First-principles data

* MgFeSnF₆ (C2, no. 5): r2SCAN+U F 2p PDOS per atom integrated over occupied states 5.7, DOS-weighted average of E − E_VBM over occupied F 2p states -5.20 eV
* BaGa₂UCl₈ (Pmmm, no. 47): r2SCAN+rVV10 U 5f PDOS per atom integrated over occupied states 2.8, DOS-weighted average of E − E_VBM over occupied U 5f states -0.96 eV, Cl 3p PDOS per atom integrated over occupied states 5.4, DOS-weighted average of E − E_VBM over occupied Cl 3p states -2.94 eV
* PdPt₂Zn (P2₁/m, no. 11): r2SCAN Pd 4d PDOS per atom integrated over occupied states 9.4, centre of gravity of the occupied Pd 4d states with respect to the Fermi energy -2.79 eV, Pt 5d PDOS per atom integrated over occupied states 9.1, centre of gravity of the occupied Pt 5d states with respect to the Fermi energy -3.04 eV, Zn 3d PDOS per atom integrated over occupied states 10, centre of gravity of the occupied Zn 3d states with respect to the Fermi energy -7.06 eV
* HoCuW2O8 (P2/c): r2SCAN O 2p PDOS per atom integrated over occupied states 4.9, DOS-weighted average of E − E_VBM over occupied O 2p states -5.13 eV
* Ba₄Cd₃Tl (I4/mmm, no. 139): r2SCAN Ba 5p PDOS per atom integrated over occupied states 6.0, centre of gravity of the occupied Ba 5p states with respect to the Fermi energy -14.25 eV, Cd 4d PDOS per atom integrated over occupied states 10, centre of gravity of the occupied Cd 4d states with respect to the Fermi energy -8.98 eV, Tl 6s PDOS per atom integrated over occupied states 1.8, centre of gravity of the occupied Tl 6s states with respect to the Fermi energy -6.38 eV
* DyAu2Al2 (P4/nmm): r2SCAN Dy 5d PDOS per atom integrated over occupied states 2.1, centre of gravity of the occupied Dy 5d states with respect to the Fermi energy -2.33 eV, Au 5d PDOS per atom integrated over occupied states 9.6, centre of gravity of the occupied Au 5d states with respect to the Fermi energy -5.65 eV, Al 3p PDOS per atom integrated over occupied states 2.4, centre of gravity of the occupied Al 3p states with respect to the Fermi energy -3.40 eV
* Ta₂Ni₃Ge (P6₃/mmc, no. 194): r2SCAN Ge 4p PDOS per atom integrated over occupied states 3.2, centre of gravity of the occupied Ge 4p states with respect to the Fermi energy -4.59 eV
* MnFeCo₆ (Amm2, no. 38): r2SCAN Mn 3d PDOS per atom integrated over occupied states 5.8, centre of gravity of the occupied Mn 3d states with respect to the Fermi energy -2.46 eV, Fe 3d PDOS per atom integrated over occupied states 6.7, centre of gravity of the occupied Fe 3d states with respect to the Fermi energy -3.29 eV, Co 3d PDOS per atom integrated over occupied states 7.7, centre of gravity of the occupied Co 3d states with respect to the Fermi energy -3.09 eV